Calculated properties

SrN2Br2 in No. 12 / r2SCAN+rVV10 / electron mass (at 8° from a): 1.3 m_e / electron mass (along b): 1.7 m_e / electron mass (at 8° from the normal to the ab plane): 2.1 m_e